{"compound": "barite-type europous sulfate", "method": "HSE06", "computed band gap [eV]": 4.19}
{"compound": "Ce₂PtGa", "space_group": "Amm2, #38", "method": "r2SCAN", "volume [Å³/atom]": 24.9}